Computed values

According to r2SCAN+rVV10, BiScO4 (space group I4_1md, tetragonal) has a theoretical energy gap of 0.4 eV.
According to HSE06, IrRhAgGa (space group F-43m) has a heat of formation of -0.1 eV/atom.